Simulation summary

Compound  Theory  Result
hexagonal Co(10-10)/orthorhombic BaPd(111) stack  r2SCAN+rVV10  work of separation W_sep 2.23 J/m^2; shortest interatomic distance across the interface 2.52 Å; ΔΦ (film relative to the substrate) 2.13 eV
hexagonal BN(0001)/cubic Ge(100) stack, fit 2  r2SCAN+rVV10  work of separation W_sep 0.245 J/m^2; shortest interatomic distance across the interface 3.28 Å; interface dipole potential step ΔV -0.294 eV